Mg3BeSeTe3 (Pmm2) was studied in ωB97X, where its unit cell volume equals 232.6 Å³ and its number of atoms in the cell equals 8.

Ag1 Cd1 Sc1 Y1 (No. 216) was studied in rSCAN, where its unit cell volume equals 366.9 Å³ and its number of atoms in the cell equals 16.

Within MACE-MPA-0 (machine-learned potential), Eu4 Mg1 Sr1 (No. 123) is found to have a unit cell volume (6 atoms) of 252.1 Å³.

Within r2SCANh, Cd1 Cs1 Te3 Tm1 (No. 63) is found to have a cell volume of 902.9 Å³, a number of formula units Z of 4 and a volume per atom of 37.62 Å³.

Within rev-vdW-DF2, Cu1 S2 Sn1 (No. 99) is found to have a unit cell volume of 80.65 Å³ and a number of atoms in the cell of 4.

CsIBr2 (P63/mmc) was studied in SevenNet-l3i5 (machine-learned potential), where its unit cell volume (Z = 2) equals 505.7 Å³.

Within r2SCAN, La4PtSi3 (Pmm2) is found to have a conventional cell volume (8 atoms) of 208.5 Å³ and a volume per atom of 26.06 Å³.

Br1 Hg1 I1 (No. 36) was studied in vdW-DF-C09 (remark: doubtful: it relaxed to a cell whose proportions differ from the given one's by over 8%), where its volume of the conventional unit cell equals 377.8 Å³ and its number of formula units Z equals 4.